Simulation summary

CoGaTh (P-62m, hexagonal)
functional: r²SCAN
ρ (I ∥ a) at 300 K: 74 micro-ohm cm
c-axis resistivity at 300 K: 40 micro-ohm cm

GdTe3 (Cmcm, orthorhombic)
functional: GGA-PBEsol
ρ (I ∥ a) at 300 K: 9.0 micro-ohm cm
ρ (I ∥ b) at 300 K: 980 micro-ohm cm
c-axis resistivity at 300 K: 9.0 micro-ohm cm

Al5Ba5Pb (P-6m2, hexagonal)
functional: r²SCAN
ρ (I ∥ a) at 300 K: 73 micro-ohm cm
c-axis resistivity at 300 K: 110 micro-ohm cm